| Formula | Symmetry | Case | Theory | Remark | Result |
|---|---|---|---|---|---|
| Ca6O8Ti | Fm-3m | hole transport | r²SCAN with spin–orbit coupling | - | thermopower at 600 K for a doping level of 1e+18 cm⁻³ 823 uV/K; thermopower at 600 K for a doping level of 1e+19 cm⁻³ 625 uV/K; thermopower at 600 K for a doping level of 1e+20 cm⁻³ 427 uV/K; thermopower at 600 K for a doping level of 1e+21 cm⁻³ 234 uV/K |
| AsBa3N | P63/mmc | n-type carriers | HSE06 with spin–orbit coupling | - | thermopower at 600 K for a doping level of 1e+18 cm⁻³ -551 uV/K; thermopower at 600 K for a doping level of 1e+19 cm⁻³ -355 uV/K; thermopower at 600 K for a doping level of 1e+20 cm⁻³ -176 uV/K; thermopower at 600 K for a doping level of 1e+21 cm⁻³ -81 uV/K |
| Al2As4Sr3 | C2/c | n-type carriers | HSE06 with spin–orbit coupling | - | thermopower at 600 K for a doping level of 1e+18 cm⁻³ -625 uV/K; thermopower at 600 K for a doping level of 1e+19 cm⁻³ -428 uV/K; thermopower at 600 K for a doping level of 1e+20 cm⁻³ -244 uV/K; thermopower at 600 K for a doping level of 1e+21 cm⁻³ -102 uV/K |
| CoP2 (cobalt diphosphide) | P21/c | n-type carriers | HSE06 with spin–orbit coupling | - | thermopower at 600 K for a doping level of 1e+18 cm⁻³ -722 uV/K; thermopower at 600 K for a doping level of 1e+19 cm⁻³ -550 uV/K; thermopower at 600 K for a doping level of 1e+20 cm⁻³ -353 uV/K; thermopower at 600 K for a doping level of 1e+21 cm⁻³ -159 uV/K |
| MoZn7 | Fm-3m | n-type carriers | HSE06 with spin–orbit coupling | - | thermopower at 600 K for a doping level of 1e+18 cm⁻³ 3 uV/K; thermopower at 600 K for a doping level of 1e+19 cm⁻³ 3 uV/K; thermopower at 600 K for a doping level of 1e+20 cm⁻³ 3 uV/K; thermopower at 600 K for a doping level of 1e+21 cm⁻³ 4 uV/K |
| ordered ZnSe0.5S0.5 | P-4m2 | n-type carriers | HSE06 with spin–orbit coupling | - | thermopower at 600 K for a doping level of 1e+18 cm⁻³ -359 uV/K; thermopower at 600 K for a doping level of 1e+19 cm⁻³ -175 uV/K; thermopower at 600 K for a doping level of 1e+20 cm⁻³ -54 uV/K |
| Nb2Be17 | R-3m | electrons | r²SCAN with spin–orbit coupling | The undoped crystal's own electrons and holes change the coefficient by 10 μV/K or more up to 10²¹ per cm³ at 300 K, up to 10²¹ at 600 K and up to 10²¹ at 900 K, and the second set's often at heavier doping and lower temperature too. Those values, of which some even have their sign reversed, hang on the overlap, and on giving electrons and holes the same relaxation time | thermopower at 600 K for a doping level of 1e+18 cm⁻³ 8 uV/K; thermopower at 600 K for a doping level of 1e+19 cm⁻³ 8 uV/K; thermopower at 600 K for a doping level of 1e+20 cm⁻³ 8 uV/K; thermopower at 600 K for a doping level of 1e+21 cm⁻³ 13 uV/K |
| SnNS | P21/c | electrons | HSE06 with spin–orbit coupling | - | thermopower at 600 K for a doping level of 1e+18 cm⁻³ -596 uV/K; thermopower at 600 K for a doping level of 1e+19 cm⁻³ -398 uV/K; thermopower at 600 K for a doping level of 1e+20 cm⁻³ -210 uV/K |